crystal  symmetry  case  method  remark  result  expt.
Cs4O4Sn  P21/c, monoclinic  -  r2SCAN+rVV10  -  electric field gradient V_zz at Sn 1.93 ×10²¹ V/m²; electric field gradient asymmetry η at the tin nucleus 0.99  -
MnP-type AsFe  -  j: 1.2, double counting: fixed, bands: pbesol, kelvin: 600  PBEsol+DMFT at 600 K with J = 1.2 eV and a fixed double counting  -  share of the density of states projected onto magnetic ions at the poorer gap edge in dynamical mean-field theory (0 if there is no gap or a wide band sets it) 0.00 %  -
AgAu7In6Sn2  Pmm2, orthorhombic  neutral Ag on the Sn site (AgSn) (next to 2 Ag and 5 Au), 32-atom supercell, elemental reference states  PET-OMat-S (machine-learned potential)  doubtful  ΔE_f 0.4 eV  -
Ba2LuO5  P2/c, monoclinic  -  r2SCAN meta-GGA  -  heat of formation -2.7 eV atom⁻¹  -
Mg2O4Si  Cmc21, orthorhombic  -  HSE06 hybrid DFT  -  lattice parameter a 2.759 Å; cell length b 9.371 Å; c 9.353 Å; D_calc 3.865 g/cm3; average nearest-neighbor distance 1.843 Å  Mg2O4Si (orthorhombic, Pnma): density 3.21 g/cm³ (298 K)
As2EuO6  P-31m, trigonal  -  r2SCAN meta-GGA  -  shortest As–O distance 1.85 Å; shortest Eu–O distance 2.49 Å  -
CrGd2MnO6  P21/c, monoclinic  -  r2SCAN+U  -  theoretical band gap 0.9 eV  -
FeSiV2  Ama2, orthorhombic  -  r2SCAN meta-GGA  -  bulk modulus B 177 GPa  -
F6PdSr  R-3, rhombohedral  -  SevenNet-l3i5 (machine-learned potential)  without LO-TO splitting  highest optical phonon frequency at Γ 578 1/cm  -
Gd2Se2Te  Immm, orthorhombic  -  r2SCAN+rVV10  -  number of electrons in occupied 5d states per Gd atom 1.8; number of electrons in occupied 4f states per Gd atom 7.1; gadolinium 4f band centre (filled states only, valence band top at zero) -4.71 eV; number of electrons in occupied 5s states per Te atom 1.7; tellurium 5s band centre (filled states only, valence band top at zero) -9.87 eV; number of electrons in occupied 5p states per Te atom 4.6  -
MoSe2  P21/m, monoclinic  biaxially strained by -3.6% in the (001) plane, cell otherwise fixed  rev-vdW-DF2  -  mean density of states in a window of roughly ±0.2 eV centred on E_F 0.317 states/eV per atom; E_strained − E_unstrained 39.51 meV atom⁻¹; mean biaxial stress (tension positive) -8.450 GPa  -
garnet-type Ca3O12Te2Zn3  -  Ca vacancy (VCa)  r2SCAN with HSE06 band edges  -  (2+/+) double donor level above the valence band 0.51 eV; (2+/+) double donor level below the conduction band 3.72 eV; (-/2-) double acceptor level above the valence band 1.74 eV; (-/2-) double acceptor level below the conduction band 2.49 eV  -